{"formula": "RbH2PO2 (rubidium hypophosphite)", "sg": "Pnma", "case": "hydrogen vacancy, Wyckoff site 4c, atomic coordinates -0.02, 0.25, 0.55", "xc": "r2SCAN with HSE06 band edges", "remark": "From another starting structure this defect rearranged the whole cell, so a lower form exists, its energies are upper limits, and its levels may be wrong", "E_ZPL (hole capture, initial charge -1) [eV]": 4.35, "Franck-Condon shift d_FC for capture of a hole by a center of charge -1 [eV]": 1.27, "mean phonon energy ħω for hole capture at q = -1 [meV]": 88, "classical activation barrier to radiationless hole capture at a centre of charge -1 [eV]": 1.87, "luminescence peak if a centre of charge -1 captures a hole radiatively [eV]": 3.08, "emission FWHM at 300 K for hole capture in charge state -1 [eV]": 0.81}
{"formula": "CaLaAl2Si2", "sg": "P-3m1", "xc": "r2SCAN meta-GGA", "compression modulus [GPa]": 68}
{"formula": "Rb2CO3 (rubidium carbonate)", "sg": "P21/c", "xc": "r2SCAN + SOC", "valence-band spin splitting Δ_v [meV]": 0.00, "valence-band spin-splitting strength α_v [eV Å]": 0.00, "conduction-band spin splitting Δ_c [meV]": 0.00, "linear spin-splitting coefficient of the conduction band [eV Å]": 0.00}
{"formula": "I-42d CaGeN2(110) covered by P63mc CdSe(11-20)", "xc": "r2SCAN+rVV10 with HSE06 band edges", "VBO (film − the substrate) [eV]": 0.39, "CBO (film − the substrate) [eV]": -2.16}
{"formula": "Hf3NbSn2C2", "sg": "P3m1", "xc": "r2SCAN meta-GGA", "elastic stiffness C11 [GPa]": 252, "elastic stiffness C12 [GPa]": 101, "elastic stiffness C13 [GPa]": 103, "elastic stiffness C33 [GPa]": 280, "elastic stiffness C44 [GPa]": 107, "elastic stiffness C14 [GPa]": -1.2}
{"formula": "Ta3NbW5", "sg": "Imm2", "xc": "PET-OMat-S (machine-learned potential)", "atomic volume [Å³/atom]": 17}
{"formula": "ordered Hf0.5Zr0.5S2", "sg": "P2/m", "case": "uniaxial [010] strain of -3%, laterally clamped", "xc": "HSE06+D3", "lowest zone-center optical phonon frequency (negative if imaginary) [1/cm]": 16.09}
{"formula": "B20 PtGa", "xc": "r2SCAN + SOC", "remark": "The undoped crystal's own electrons and holes change the coefficient by 10 μV/K or more up to 10²¹ per cm³ at 300 K, up to 10²¹ at 600 K and up to 10²¹ at 900 K, and the second set's often at heavier doping and lower temperature too. Those values hang on the overlap, and on giving electrons and holes the same relaxation time. HSE06 gives these bands no gap", "undoped thermopower S at 300 K with relaxation time inversely proportional to the DOS [μV/K]": -5, "undoped thermopower S at 600 K with relaxation time inversely proportional to the DOS [μV/K]": -18, "undoped thermopower S at 900 K with relaxation time inversely proportional to the DOS [μV/K]": -31}
{"formula": "CsCu2Br3", "sg": "Cmcm", "case": "p-type conduction", "xc": "HSE06 + SOC", "maximum power factor divided by relaxation time at 300 K [×10¹⁰ W/(m K² s)]": 5.2, "maximum power factor divided by relaxation time at 600 K [×10¹⁰ W/(m K² s)]": 10, "maximum power factor divided by relaxation time at 900 K [×10¹⁰ W/(m K² s)]": 12}
{"formula": "KSn2I5", "sg": "I4/mcm", "xc": "r2SCAN+rVV10 and r2SCAN", "directionally averaged high-frequency permittivity": 6.05}
{"formula": "TmAl2", "sg": "Fd-3m", "case": "(111) face, terminated by half a layer of Tm, with Al beneath", "xc": "r2SCAN meta-GGA", "work function [eV]": 3.7}
{"formula": "NaBa4Ge3S10Cl", "sg": "P63", "xc": "HSE06 hybrid DFT", "calculated bandgap [eV]": 3.0, "lab value": "band gap = 3.49 eV"}
{"formula": "Ba2PdGe", "sg": "Amm2", "xc": "PET-MAD-S 1.6 (machine-learned potential)", "atomic volume [Å³/atom]": 32}
{"formula": "C18H18INOS", "sg": "P-1", "xc": "r2SCAN+rVV10", "C 2p PDOS per atom integrated over occupied states": 2.8, "occupied C 2p band centre relative to the VBM [eV]": -5.35, "H 1s PDOS per atom integrated over occupied states": 0.7, "occupied H 1s band centre relative to the VBM [eV]": -5.83, "O 2p PDOS per atom integrated over occupied states": 4.1, "occupied O 2p band centre relative to the VBM [eV]": -5.03}
{"formula": "Fd-3m Si(111) on I-42d SiO2(101)", "xc": "r2SCAN+rVV10 with HSE06 band edges", "VBO (film − the substrate) [eV]": 4.22, "CBO (film − the substrate) [eV]": -2.49, "lab value": "the interface of Si with SiO2 (amorphous): conduction band offset = 3.2 eV (in size, film); the interface of SiO2 with Si: valence band offset = 4.4 eV (Si's edge is the higher, amorphous SiO2 film on Si)"}
{"formula": "Ta4Mo2C3", "sg": "P3m1", "xc": "SCAN", "remark": "doubtful: it includes the strain energy of another functional's geometry", "ΔH_f [eV/atom]": -0.5}